## MgBe2Te2Se (P3m1)
r2SCAN+rVV10 results
unit cell volume (Z = 3): 425.3 Å³

## Bi2TlO4F (C2/m)
PBEsol results
unit cell volume: 231.2 Å³
number of atoms in the cell: 16
volume per atom: 14.45 Å³